Simulation summary

1. H4MnAs3NS6 (R3), (0001) biaxial strain, ε = +1.5%: DFT-r2SCAN electron effective mass m* 1.05 m_e
2. BiCd2SbO6 (R3), for T = 300 K: DFT-r2SCAN a-axis lattice thermal conductivity 2.9 W m-1 K-1, lattice thermal conductivity κl in the b direction 2.9 W m-1 K-1, c-axis lattice thermal conductivity 2.2 W m-1 K-1
3. Hf3PdAl3Si2 (P-62m): DFT-r2SCAN σ_abs/V for a small spherical nanoparticle in water at λ = 400–700 nm 12 μm²/μm³, σ_abs/V for a small spherical nanoparticle in water at λ = 700–1350 nm 4.6 μm²/μm³
4. LaAs2 (Cmce): r²SCAN+rVV10 principal component of the electric field gradient at the lanthanum site 2.67 ×10²¹ V/m², EFG asymmetry parameter η at the La site 0.05, La quadrupolar coupling constant CQ (absolute value) 13.3 MHz, maximum lanthanum nuclear quadrupole resonance (NQR) frequency 2.85 MHz
5. orthorhombic CoSe2: DFT-HSE06 calculated E_gap 0.00 eV; vs measured: CoSe2 (pyrite, Pa-3): band gap = 0 eV (a metal, no gap)
6. AgHgI2 (P-1): r²SCAN+rVV10 shifted to the HSE06 gap calculated E_onset − Eg 0.49 eV, E_onset (direct absorption, α = 10/μm) 3.02 eV, α_dir(589 nm) 0.00 per μm, η_max of an ideal 0.5 μm thick solar cell (direct transitions only) 5.0 %
7. Ca4Au5Ge2 (P2/m): DFT-r2SCAN Bader volume averaged over Ca sites 13.7 Å^3, Bader volume averaged over Au sites 28.9 Å^3, Bader volume averaged over Ge sites 24.3 Å^3
8. half-Heusler HfPdSn (100) surface, top layer a half-occupied layer of Pd, then HfSn, from the bulk band edges: DFT-r2SCAN CBM depth below vacuum 3.81 eV